Computed values

Within r2SCAN, PdYP (P6_3/mmc) is found to have a real part ε1 of the complex permittivity for 633 nm light of 6.8 and an imaginary permittivity ε″ at 633 nm of 16. Within r2SCAN, InMnNb6 (Pm-3) is found to have a real part ε1 of the complex permittivity for 633 nm light of -7.5 and an imaginary permittivity ε″ at 633 nm of 29. Ga3Pt2Mg3 (Cmcm) was studied in r2SCAN, where its real part ε1 of the complex permittivity for 633 nm light equals -16 and its imaginary permittivity ε″ at 633 nm equals 15. PtPd6Mn (Fm-3m) was studied in r2SCAN, where its real part ε1 of the complex permittivity for 633 nm light equals -13 and its imaginary permittivity ε″ at 633 nm equals 15. Zn2MgY3 (P4/mmm) was studied in r2SCAN, where its real part ε1 of the complex permittivity for 633 nm light equals -1.9 and its imaginary permittivity ε″ at 633 nm equals 18. Within r2SCAN, SnPd8Sb2 (C2/m) is found to have a real part ε1 of the complex permittivity for 633 nm light of -5.7 and an imaginary permittivity ε″ at 633 nm of 18. Within r2SCAN, ScRh4ZnIn2 (P4/mmm) is found to have a real part ε1 of the complex permittivity for 633 nm light of 3.3 and an imaginary permittivity ε″ at 633 nm of 23. Within r2SCAN, Y2Ir4CuGe3 (P-4m2) is found to have a real part ε1 of the complex permittivity for 633 nm light of -3.2 and an imaginary permittivity ε″ at 633 nm of 24.